First-principles data

Calculations on Be₂Zr (P6/mmm, hexagonal) with r²SCAN yield a conventional cell volume (3 atoms) of 40.95 Å³ and a volume per atom of 13.65 Å³.
With r2SCAN+U, we obtain for ZnFeCrO4 (Imma) a conventional cell volume (Z = 4) of 295.1 Å³.
Calculations on Al₅IrLaRh (Imm2, orthorhombic) with r²SCAN yield a conventional cell volume (Z = 2) of 294.4 Å³ and a volume per atom of 18.40 Å³.
Calculations on LiNb₂O₄ (Pnnm, orthorhombic) with r²SCAN yield a conventional cell volume of 156.7 Å³ and a number of atoms in the cell of 14.
With GGA-PBEsol, we obtain for CuF₆K₂Na (Fm-3m, cubic) (remark: not the ground state) a conventional cell volume of 559.6 Å³ and a number of formula units Z of 4.
Calculations on chalcopyrite MgSb₂Si with DFT-LDA yield a conventional cell volume of 468.3 Å³ and a number of formula units Z of 4.
With r²SCAN, we obtain for Bi₂O₂Te (C2/m, monoclinic) a conventional cell volume of 456.4 Å³ and a number of formula units Z of 4.
Calculations on Mg₃Se₅TeZn₃ (P3m1, trigonal) with GGA-PBEsol yield a conventional cell volume (12 atoms) of 302.9 Å³.
With AM05, we obtain for CuTi (P-6m2, hexagonal) a conventional cell volume of 27.36 Å³ and a number of formula units Z of 1.
With PET-OMat-S+D3(BJ) (machine-learned potential), we obtain for BSb (P6₃mc, hexagonal) a conventional cell volume of 71.24 Å³ and a number of formula units Z of 2.
Calculations on Pb2Sb2Te5 (P-3m1) with r2SCAN+rVV10 yield a conventional cell volume (Z = 1) of 300.3 Å³ and a volume per atom of 33.37 Å³.
Calculations on GeNbPt (P2₁/m, monoclinic) with HSE yield a conventional cell volume (6 atoms) of 95.88 Å³.